Calculated properties

| Formula | Symmetry | Case | Method | Remark | Result |
|---|---|---|---|---|---|
| AgInSnTe4 | #82 | - | r²SCAN and r²SCAN+rVV10 | - | largest component of the Pockels tensor 11.5 pm/V; maximum electro-optic figure of merit n³r 398 pm/V; max. EO figure of merit n³r/εr (εr parallel to the field) 30.3 pm/V |
| K3Pb2ZrS6 | C2/m | - | r²SCAN+rVV10 | - | calculated band gap with SOC 0.00 eV |
| osmium oxide tetrafluoride | #19 | - | r²SCAN+rVV10 shifted to the HSE06 gap | - | calculated onset energy in excess of the band gap Eg 0.10 eV; direct absorption edge (α = 10 μm⁻¹) 3.00 eV; direct-transition absorption coefficient α(589 nm) 0.00 per μm; ideal solar cell efficiency η (thickness L = 0.5 μm, direct absorption) 9.8 % |
| Zn3Cd | #166 | - | r2SCAN meta-GGA | - | direction-averaged Drude plasma frequency 10.50 eV; in-plane Drude plasma frequency 11.27 eV; Drude ħω_p (c-axis component) 8.752 eV; directionally averaged resistivity–mean free path product 7.109 10⁻¹⁶ Ω m²; ab-plane ρ × λ 6.183 10⁻¹⁶ Ω m²; ρλ along the c-axis 10.15 10⁻¹⁶ Ω m² |
| CaY | #129 | - | r2SCAN meta-GGA | - | net magnetization 0.22 μB/atom |
| FrCsPtH2 | #63 | - | r2SCAN meta-GGA | - | electron effective mass m* 0.38 m_e |
| Mg4Pt3AuGa2 | #5 | - | HSE06 hybrid DFT | - | calculated Eg 0.00 eV |
| MgCdSnPbS4 | #82 | - | DFT (PBEsol) | - | hole effective mass (harmonic mean over directions) 0.720 m_e |
| non-crystalline O0.6667Ge0.3333 | - | Rh replacing Ge (Rh_Ge) | HSE06 hybrid DFT | this method missed its lab check; a learned potential made the glass | standard deviation over sites of the vertical charge transition level above the VBM, charge +1 to 0 0.21 eV; standard deviation over sites of the vertical charge transition level above the VBM, charge 0 to +1 0.30 eV; standard deviation over sites of the vertical charge transition level above the VBM, charge 0 to -1 0.26 eV; standard deviation over sites of the vertical charge transition level above the VBM, charge -1 to 0 0.23 eV; standard deviation over sites of the vertical charge transition level above the VBM, charge -2 to -1 0.68 eV |
| TiNi5 | #65 | -3% [001] uniaxial strain | MACE-MPA-0 (machine-learned potential) | - | minimum optical phonon frequency ω_min at the Γ point (imaginary modes negative) 141.6 cm^-1 |
| Cu2GaAlSe4 | #82 | - | r²SCAN's bands fitted to HSE06's (with spin-orbit coupling) | - | Eg used (HSE06+SOC) 1.73 eV |
| Cs2CrF6 | #225 | - | r²SCAN+U | - | site-resolved magnetic moment (Cr) 1.63 μB |
| AlP (110) (F-43m) grown on Y2O3 (110) (Ia-3) | - | - | r²SCAN+rVV10 with HSE06 band edges | - | hole barrier from AlP into Y2O3 3.08 eV; electron barrier from Y2O3 into AlP -0.334 eV |
| Ga2Si2O7 | #14 | native Ga interstitial (Ga_i) | r²SCAN with HSE06 band edges | further charges may be stable | transition level ε(3+/1+) measured from the VBM 3.59 eV; transition level ε(3+/1+) measured down from the CBM 2.24 eV |
| Mg2Zn2S3Te | #38 | [010] axis strained by -3.6%, remaining dimensions unchanged | HSE06 hybrid DFT | - | calculated lowest direct band-gap energy E_dir 2.131 eV; E_strain 9.925 meV atom⁻¹; uniaxial stress (tension positive) -3.823 GPa |
| Co3GaAl2 | #139 | I4/mmm ordering, 56% unlike pairs | WC | doubtful: it includes the strain energy of another functional's geometry | energy relative to the P4/mmm ordering 1.915 meV atom⁻¹ |